Computed values

HfS5 [Cmcm] / MACE-MPA-0+D3(BJ) (machine-learned potential) / conventional cell volume (24 atoms) 530.6 Å³ / volume per atom 22.11 Å³
AlN2P [P-6m2] / PBE+D3(BJ) / unit cell volume 48.66 Å³ / number of atoms in the cell 4
Ga5Al3P5As3 [Pm] / DFT-PBEsol / cell volume V (16 atoms) 343.0 Å³ / volume per atom 21.44 Å³
WSTe [R3m] / rVV10 / unit cell volume (hexagonal axes) 200.0 Å³ / number of atoms in the cell 9